CsCl-type LaTl [Pm-3m] by DFT (r2SCAN) -> 5d-projected local density of states at the Fermi level per eV per lanthanum atom 1.03, 4f-projected local density of states at the Fermi level per eV per lanthanum atom 0.063, 6s-projected local density of states at the Fermi level per eV per thallium atom 0.030, 6p-projected local density of states at the Fermi level per eV per thallium atom 0.28
GaCuLa2 [Pmmn, #59] by DFT (r2SCAN) -> 5d-projected local density of states at the Fermi level per eV per lanthanum atom 0.75, 4f-projected local density of states at the Fermi level per eV per lanthanum atom 0.090, 3d-projected local density of states at the Fermi level per eV per copper atom 0.094, 4s-projected local density of states at the Fermi level per eV per gallium atom 0.044, 4p-projected local density of states at the Fermi level per eV per gallium atom 0.27
Zn5Pd6Mg [Cmmm, #65] by DFT (r2SCAN) -> 4d-projected local density of states at the Fermi level per eV per palladium atom 0.099, 3d-projected local density of states at the Fermi level per eV per zinc atom 0.006
AlGa2Ni4Sc [R-3m, #166] by DFT (r2SCAN) -> 3d-projected local density of states at the Fermi level per eV per scandium atom 0.45, 3d-projected local density of states at the Fermi level per eV per nickel atom 0.49, 4s-projected local density of states at the Fermi level per eV per gallium atom 0.059, 4p-projected local density of states at the Fermi level per eV per gallium atom 0.34, 3p-projected local density of states at the Fermi level per eV per aluminum atom 0.14
ZnPd12Mn3 [P4/mmm, #123] by DFT (r2SCAN) -> 3d-projected local density of states at the Fermi level per eV per manganese atom 0.21, 4d-projected local density of states at the Fermi level per eV per palladium atom 0.90, 3d-projected local density of states at the Fermi level per eV per zinc atom 0.012
ZnFe2Ta [Fm-3m, #225] by DFT (r2SCAN) -> 5d-projected local density of states at the Fermi level per eV per tantalum atom 0.83, 3d-projected local density of states at the Fermi level per eV per iron atom 1.59, 3d-projected local density of states at the Fermi level per eV per zinc atom 0.024
Tl5Dy3 [Cmcm, #63] by DFT (r2SCAN) -> 5d-projected local density of states at the Fermi level per eV per dysprosium atom 0.70, 6s-projected local density of states at the Fermi level per eV per thallium atom 0.035, 6p-projected local density of states at the Fermi level per eV per thallium atom 0.28
Mg7Sm4Ge6 [C2/m, #12] by DFT (r2SCAN) -> 5d-projected local density of states at the Fermi level per eV per samarium atom 1.09, 4s-projected local density of states at the Fermi level per eV per germanium atom 0.017, 4p-projected local density of states at the Fermi level per eV per germanium atom 0.20
Pt2Rh4Sc2B [I4/mmm, #139] by DFT (r2SCAN) -> 3d-projected local density of states at the Fermi level per eV per scandium atom 0.17, 4d-projected local density of states at the Fermi level per eV per rhodium atom 1.05, 5d-projected local density of states at the Fermi level per eV per platinum atom 0.63, 2p-projected local density of states at the Fermi level per eV per boron atom 0.10
Co3As [Cmcm] by DFT (r2SCAN) -> 3d-projected local density of states at the Fermi level per eV per cobalt atom 0.55, 4s-projected local density of states at the Fermi level per eV per arsenic atom 0.026, 4p-projected local density of states at the Fermi level per eV per arsenic atom 0.26
Mg8Au2Ga3 [Cmmm] by DFT (r2SCAN) -> 5d-projected local density of states at the Fermi level per eV per gold atom 0.027, 4s-projected local density of states at the Fermi level per eV per gallium atom 0.077, 4p-projected local density of states at the Fermi level per eV per gallium atom 0.63
BaPd2Zn2 [I4/mmm] by DFT (r2SCAN) -> 5d-projected local density of states at the Fermi level per eV per barium atom 0.44, 4d-projected local density of states at the Fermi level per eV per palladium atom 0.14, 3d-projected local density of states at the Fermi level per eV per zinc atom 0.005
RbScInTe3 [P21/m] by r2SCAN+rVV10 -> 3d-projected local density of states at the Fermi level per eV per scandium atom 0.083, 5s-projected local density of states at the Fermi level per eV per indium atom 0.17, 5p-projected local density of states at the Fermi level per eV per indium atom 0.19, 5s-projected local density of states at the Fermi level per eV per tellurium atom 0.004, 5p-projected local density of states at the Fermi level per eV per tellurium atom 0.50
GaPd6Hf [P4/mmm, #123] by DFT (r2SCAN) -> 5d-projected local density of states at the Fermi level per eV per hafnium atom 0.20, 4d-projected local density of states at the Fermi level per eV per palladium atom 0.28, 4s-projected local density of states at the Fermi level per eV per gallium atom 0.022, 4p-projected local density of states at the Fermi level per eV per gallium atom 0.11
Zr2Cu3Ga [Fmmm] by DFT (r2SCAN) -> 4d-projected local density of states at the Fermi level per eV per zirconium atom 1.20, 3d-projected local density of states at the Fermi level per eV per copper atom 0.16, 4s-projected local density of states at the Fermi level per eV per gallium atom 0.038, 4p-projected local density of states at the Fermi level per eV per gallium atom 0.56
AgMg6Sc [P4/mmm, #123] by DFT (r2SCAN) -> 3d-projected local density of states at the Fermi level per eV per scandium atom 1.51, 4d-projected local density of states at the Fermi level per eV per silver atom 0.030
NiPtPoO6 [P42nm] by r2SCAN+U -> 3d-projected local density of states at the Fermi level per eV per nickel atom 0.043, 5d-projected local density of states at the Fermi level per eV per platinum atom 0.36, 6p-projected local density of states at the Fermi level per eV per polonium atom 0.003, 2p-projected local density of states at the Fermi level per eV per oxygen atom 0.12
Ti4CrSe8 [C2/m, #12] by DFT (r2SCAN) -> 3d-projected local density of states at the Fermi level per eV per chromium atom 0.51, 3d-projected local density of states at the Fermi level per eV per titanium atom 0.86, 4p-projected local density of states at the Fermi level per eV per selenium atom 0.083
Ca2Au6In [P-3m1] by DFT (r2SCAN) -> 3d-projected local density of states at the Fermi level per eV per calcium atom 0.26, 5d-projected local density of states at the Fermi level per eV per gold atom 0.061, 5s-projected local density of states at the Fermi level per eV per indium atom 0.095, 5p-projected local density of states at the Fermi level per eV per indium atom 0.37
Pt4Ir2V5 [Pbam, #55] by DFT (r2SCAN) -> 3d-projected local density of states at the Fermi level per eV per vanadium atom 0.96, 5d-projected local density of states at the Fermi level per eV per iridium atom 0.27, 5d-projected local density of states at the Fermi level per eV per platinum atom 0.24
Ti4Co4Si7 [I4/mmm] by DFT (r2SCAN) -> 3d-projected local density of states at the Fermi level per eV per titanium atom 0.79, 3d-projected local density of states at the Fermi level per eV per cobalt atom 0.50, 3p-projected local density of states at the Fermi level per eV per silicon atom 0.11
AlFe4Y4 [C2/m, #12] by DFT (r2SCAN) -> 4d-projected local density of states at the Fermi level per eV per yttrium atom 0.39, 3d-projected local density of states at the Fermi level per eV per iron atom 0.53, 3p-projected local density of states at the Fermi level per eV per aluminum atom 0.30
Fe2Mn4P3 [Amm2, #38] by DFT (r2SCAN) -> 3d-projected local density of states at the Fermi level per eV per manganese atom 0.54, 3d-projected local density of states at the Fermi level per eV per iron atom 0.44, 3p-projected local density of states at the Fermi level per eV per phosphorus atom 0.16
BiPd6Ce [P4/mmm, #123] by DFT (r2SCAN) -> 5d-projected local density of states at the Fermi level per eV per cerium atom 0.20, 4f-projected local density of states at the Fermi level per eV per cerium atom 1.46, 4d-projected local density of states at the Fermi level per eV per palladium atom 0.17, 6s-projected local density of states at the Fermi level per eV per bismuth atom 0.030, 6p-projected local density of states at the Fermi level per eV per bismuth atom 0.87
Cd5HgO6 [C2/m, #12] by DFT (r2SCAN) -> 5d-projected local density of states at the Fermi level per eV per mercury atom 0.045, 4d-projected local density of states at the Fermi level per eV per cadmium atom 0.009, 2p-projected local density of states at the Fermi level per eV per oxygen atom 0.075
PdIrLa4 [C2/c, #15] by DFT (r2SCAN) -> 5d-projected local density of states at the Fermi level per eV per lanthanum atom 1.14, 4f-projected local density of states at the Fermi level per eV per lanthanum atom 0.10, 5d-projected local density of states at the Fermi level per eV per iridium atom 0.19, 4d-projected local density of states at the Fermi level per eV per palladium atom 0.098
BiY3Se2 [P-3m1, #164] by r2SCAN+rVV10 -> 4d-projected local density of states at the Fermi level per eV per yttrium atom 0.64, 6s-projected local density of states at the Fermi level per eV per bismuth atom 0.005, 6p-projected local density of states at the Fermi level per eV per bismuth atom 0.089, 4p-projected local density of states at the Fermi level per eV per selenium atom 0.061
CoFe5 [P-1, #2] by DFT (r2SCAN) -> 3d-projected local density of states at the Fermi level per eV per iron atom 0.50, 3d-projected local density of states at the Fermi level per eV per cobalt atom 0.26
Ir4NiLa2Ge3 [P-4m2, #115] by DFT (r2SCAN) -> 5d-projected local density of states at the Fermi level per eV per lanthanum atom 0.46, 4f-projected local density of states at the Fermi level per eV per lanthanum atom 0.075, 3d-projected local density of states at the Fermi level per eV per nickel atom 0.99, 5d-projected local density of states at the Fermi level per eV per iridium atom 0.37, 4s-projected local density of states at the Fermi level per eV per germanium atom 0.049, 4p-projected local density of states at the Fermi level per eV per germanium atom 0.27
InPt3Na2 [R-3m, #166] by DFT (r2SCAN) -> 5d-projected local density of states at the Fermi level per eV per platinum atom 0.36, 5s-projected local density of states at the Fermi level per eV per indium atom 0.17, 5p-projected local density of states at the Fermi level per eV per indium atom 0.44
Co4HfSc [F-43m, #216] by DFT (r2SCAN) -> 3d-projected local density of states at the Fermi level per eV per scandium atom 0.54, 5d-projected local density of states at the Fermi level per eV per hafnium atom 0.61, 3d-projected local density of states at the Fermi level per eV per cobalt atom 0.88
Ag4SbSe5 [I4/m, #87] by DFT (r2SCAN) -> 4d-projected local density of states at the Fermi level per eV per silver atom 0.22, 5s-projected local density of states at the Fermi level per eV per antimony atom 0.18, 5p-projected local density of states at the Fermi level per eV per antimony atom 0.15, 4p-projected local density of states at the Fermi level per eV per selenium atom 0.68